Calculated properties

r²SCAN with HSE06 band edges gives interstitial Ga in InGa3O6 in Cm (remark: further charges may be stable; The perfect crystal gains by a distortion that a defect or a carrier set off in another calculation, so it is probably unstable at 0 K, and these numbers are for the undistorted form) a (+3/+2) triple donor level above the valence band of 3.18 eV, a (+3/+2) triple donor level below the conduction band of 0.17 eV, a (+2/+1) double donor level above the valence band of 3.27 eV, a (+2/+1) double donor level below the conduction band of 0.08 eV, a (+1/0) donor level above the valence band of 3.33 eV and a (+1/0) donor level below the conduction band of 0.02 eV. r²SCAN+rVV10 predicts that Sb32Se13Te55 glass (remark: a learned potential made the glass; this method failed its lab check; its conductivities tend to be low) has a κAF at 100 K of 0.144 W/m-K, a κAF at 150 K of 0.151 W/m-K, a κAF at 200 K of 0.153 W/m-K, a κAF at 250 K of 0.154 W/m-K, a κAF at 400 K of 0.155 W/m-K and a κAF at 500 K of 0.156 W/m-K. r2SCAN predicts that monoclinic magnesium molybdate in P2/c has a conduction-band effective mass along the [101] axis of 1.9 mₑ, an effective mass of electrons along the crystallographic b axis of 2.8 mₑ and a me* at 4° from [10−1] of 5.3 mₑ. r²SCAN+rVV10 predicts that orthorhombic Sn2SbTe4 in Cmmm has an average volume per atom of 33 Å³/atom. LDA gives the Zn_Al defect in cubic Al2La6NO in Fm-3m (1 in 8) an average DOS within approximately ±0.4 eV of the Fermi level of 0.573 states/eV per atom. rVV10 predicts that monoclinic ordered In0.5Ga0.5S0.5Se0.5 in C2/m has a compression modulus of 27 GPa. r2SCAN gives orthorhombic Au2Cu3Ge in Cmmm a R at λ = 450 nm of 60 %, a R at λ = 550 nm of 65 %, a R at λ = 633 nm of 70 % and a R at λ = 650 nm of 71 %. HSE06 gives Ca4Ce3NpN8 in R-3m a calculated electronic band gap of 1.8 eV. HSE06 predicts that Rb4AmO4 in C2/m has a calculated electronic band gap of 1.3 eV. r2SCAN predicts that NbV2Pd9 in P4/mmm has a plasma frequency of 2.69 eV, a Fermi-surface rms average of vF of 2.92 ×10⁵ m/s, an electrical resistivity times electron MFP of 26.1 ×10⁻¹⁶ Ω m², a lowest free-carrier plasma energy of 2.52 eV, a Drude plasma energy (maximum over directions) of 2.77 eV and a resistivity scaling figure of merit ρλ for the best axis of 25.0 ×10⁻¹⁶ Ω m². r2SCAN predicts that the (112) surface of Eu3Pd4As4 in Pmmm (ending in As over As and EuPd) has a local moment on the europium atoms nearest the surface of 6.82 μ_B. r2SCAN predicts that tetragonal Cu6RhNi in P4/mmm has a CIE L* of 81, an a* value of 1, a b* of -2 and a colour coordinate C* (CIELAB) of 2. PBEsol+DMFT at 600 K with a fixed double counting predicts that rhombohedral CuNi4 in R-3m (double counting: fixed, bands: pbesol, kelvin: 600) has a magnetic-ion character at the poorer band edge in DMFT, set to 0 if gapless or if a wide band determines the gap of 0.00 %. PBEsol gives NbCoPb in P-62m a crystal density of 11.91 g/cc, an average nearest-neighbor distance of 2.615 Å, a lattice parameter a of 6.937 Å, a c-axis length of 3.605 Å and a mean distance d_avg of the 12 nearest atoms from the Pb site of 2.902 Å. r²SCAN+rVV10 gives trigonal SnHfUS6 in P-31c a Hf–S nearest-neighbor distance of 2.53 Å, a U–S nearest-neighbor distance of 2.55 Å and a Sn–S nearest-neighbor distance of 2.81 Å. r²SCAN+U predicts that the (001) surface of NiFeO(PO4) in Pnma (ending in 2 O over Fe, from the bulk band edges) has a surface electron affinity of 4.5 eV. r2SCAN gives cubic InCuPtMg in F-43m a spectral position of the reflectivity minimum of 550 nm and a reflectance at the dip minimum of 38 %. revTPSS predicts that tetragonal AlWNbTi in P4mm has an average volume per atom of 16 Å³/atom. r2SCAN gives orthorhombic AlPd5Ti6 in Immm an elastic constant C11 of 184 GPa, an elastic constant C12 of 128 GPa, an elastic constant C13 of 141 GPa, an elastic constant C22 of 214 GPa, an elastic constant C23 of 140 GPa and an elastic constant C33 of 173 GPa. r²SCAN shifted to the HSE06 gap gives orthorhombic Sr3H5Cl in Cmcm a direct absorption onset at α = 1 μm⁻¹ of 4.03 eV, a calculated absorption onset relative to the band gap of 0.81 eV, a direct absorption onset at α = 10 μm⁻¹ of 4.37 eV, an α_dir(589 nm) of 0.00 per μm and an ideal PCE at 0.5 μm absorber thickness (direct transitions only) of 0.2 %. LDA predicts that monoclinic InCuPd3 in C2/c has an average DOS within approximately ±0.4 eV of the Fermi level of 0.414 states/eV per atom. r2SCAN gives tetragonal Ga2LaGe in P4/mmm an unscreened Drude ħω_p of 6.82 eV, a smallest principal Drude plasma energy ħω_p of 6.69 eV, a first (lowest) plasmon energy of 13.94 eV, a −ε′/ε″ (633 nm) of 0.62, a solar-weighted absorptance of an optically thick sample of 25 % and a visible transmittance T_vis at a film thickness of 10 nm of 17 %. r²SCAN+rVV10 predicts that SiOxNy glass (N/(N+O) = 0.66) (remark: a learned potential made the glass) has a constant-volume specific heat (harmonic approximation, 100 K) of 0.175 J g⁻¹ K⁻¹, a constant-volume specific heat (harmonic approximation, 150 K) of 0.326 J g⁻¹ K⁻¹, a constant-volume specific heat (harmonic approximation, 200 K) of 0.465 J g⁻¹ K⁻¹, a constant-volume specific heat (harmonic approximation, 250 K) of 0.589 J g⁻¹ K⁻¹, a constant-volume specific heat (harmonic approximation, 300 K) of 0.693 J g⁻¹ K⁻¹ and a constant-volume specific heat (harmonic approximation, 400 K) of 0.852 J g⁻¹ K⁻¹. r2SCAN predicts that triclinic CsPtS2O8 in P-1 has a mean net atomic charge of Cs from Bader analysis of 0.94 e, a mean net atomic charge of Pt from Bader analysis of 1.32 e, a mean net atomic charge of S from Bader analysis of 4.00 e and a mean net atomic charge of O from Bader analysis of -1.28 e.